1. La₂Zn₁₇ (No. 166): r2SCAN average interband ε2 from 800 to 2500 nm 50.6, spectrally averaged (700–1350 nm) volume-normalised absorption of a small nanosphere in water 3.5 μm² per μm³, spectrally averaged (400–700 nm) volume-normalised absorption of a small nanosphere in water 9.9 μm² per μm³
2. C15b CaMgNi₄: r2SCAN average interband ε2 from 800 to 2500 nm 48.6, spectrally averaged (700–1350 nm) volume-normalised absorption of a small nanosphere in water 4.4 μm² per μm³, spectrally averaged (400–700 nm) volume-normalised absorption of a small nanosphere in water 23.9 μm² per μm³
3. V2AlC MAX phase (P63/mmc): r2SCAN average interband ε2 from 800 to 2500 nm 23.4, spectrally averaged (700–1350 nm) volume-normalised absorption of a small nanosphere in water 6.5 μm² per μm³, spectrally averaged (400–700 nm) volume-normalised absorption of a small nanosphere in water 11.1 μm² per μm³
4. TiVRe₂ (No. 225): r2SCAN average interband ε2 from 800 to 2500 nm 29.5, spectrally averaged (700–1350 nm) volume-normalised absorption of a small nanosphere in water 4.3 μm² per μm³, spectrally averaged (400–700 nm) volume-normalised absorption of a small nanosphere in water 10.7 μm² per μm³